crystal; symmetry; method; mean Sc-site bond distance (CN = 4) [Å]
AgMgScSe3; Cm, no. 8; r2SCAN meta-GGA; 2.576